## trigonal Ga2Co3Mn [P-3m1]
DFT (r2SCAN) results
states at the Fermi level: 0.59 per eV per atom

## cubic InBaO3 [Pm-3m]
DFT (r2SCAN) results
bulk modulus: 115 GPa

## Rb2CuVS4 [Fddd]
r2SCAN and r2SCAN+rVV10 results
static dielectric constant: 7.0

## HfO2 glass, interstitial Br atom (Br(i)), mean of the individual site values
hybrid DFT (HSE06) results
remark: this method failed its lab check; a learned potential made the glass
effective correlation energy U (charge 0): -1.00 eV